{"compound": "lithium manganese tantalum sulfide (Li3Mn2TaS6)", "space_group": "C2/m", "method": "r2SCAN", "unit cell volume [Å³]": 410.9, "number of atoms in the cell": 24}
{"compound": "hcp Pt", "space_group": "P63/mmc", "method": "PBEsol", "unit cell volume [Å³]": 30.23, "number of atoms in the cell": 2}
{"compound": "ScIn3AlGaN6", "space_group": "Cm", "method": "PET-OMAD-S (machine-learned potential)", "unit cell volume (Z = 2) [Å³]": 328.3, "volume per atom [Å³]": 13.68}
{"compound": "MgGeN2", "space_group": "P3m1", "method": "r2SCAN+rVV10", "unit cell volume (4 atoms) [Å³]": 47.74}
{"compound": "lanthanum yttrium iron silicide (La2YFe3Si6)", "space_group": "C2/m", "method": "PBEsol", "unit cell volume (Z = 2) [Å³]": 410.5}
{"compound": "Sc6As2PSb3", "space_group": "C2/m", "method": "PBEsol", "unit cell volume [Å³]": 520.2, "number of formula units Z": 2, "volume per atom [Å³]": 21.68}
{"compound": "Sc-Cu-In compound ScCuIn", "space_group": "P63/mmc", "method": "LDA", "unit cell volume [Å³]": 104.5, "number of formula units Z": 2, "volume per atom [Å³]": 17.42}
{"compound": "InIrO4", "space_group": "P2/c", "method": "r2SCAN", "unit cell volume [Å³]": 141.2, "number of formula units Z": 2}
{"compound": "CaH2", "space_group": "Fm-3m", "method": "LDA", "unit cell volume (Z = 4) [Å³]": 149.3}
{"compound": "Ta-Nb-W-Co compound Ta2NbWCo2", "space_group": "Fmm2", "method": "r2SCAN", "unit cell volume [Å³]": 359.2, "number of atoms in the cell": 24, "volume per atom [Å³]": 14.97}
{"compound": "niobium titanium oxide (NbTi3O8)", "space_group": "P63mc", "method": "r2SCAN", "unit cell volume [Å³]": 282.2, "number of formula units Z": 2, "volume per atom [Å³]": 11.76}
{"compound": "Rb2AgAsF6", "space_group": "Fm-3m", "method": "r2SCAN+D3(BJ)-ATM", "unit cell volume [Å³]": 689.8, "number of atoms in the cell": 40}
{"compound": "GdCrTeO6", "space_group": "P-31c", "method": "r2SCAN", "unit cell volume [Å³]": 225.9, "number of atoms in the cell": 18}
{"compound": "GeSiC", "space_group": "I41md", "method": "PET-OMat-S (machine-learned potential)", "unit cell volume (12 atoms) [Å³]": 171.8}
{"compound": "SiGe", "space_group": "I-4m2", "method": "PET-OMat-S (machine-learned potential)", "unit cell volume [Å³]": 69.58, "number of atoms in the cell": 4}
{"compound": "Ni2CuAl", "space_group": "P4/mmm", "method": "PBEsol", "unit cell volume [Å³]": 44.57, "number of atoms in the cell": 4}